DFT results

Task: estimate the DFT-HSE06 result for a carbon–carbon defect pair (C_{O}–C_{O}) in sapphire (Al2O3) (remark: C_O–C_O(-4) may not be converged; a level of C_O–C_O may be missing; shallow levels aren't counted).
Answer: minimum stable charge -4 e